Calculated properties

TlIn₃Br₄ in Cmmm by r2SCAN with spin–orbit coupling -> r2SCAN gap with the coupling 1.18 eV
Cs2TlBr5 in Pnma by r2SCAN with spin–orbit coupling -> r2SCAN gap with the coupling 1.40 eV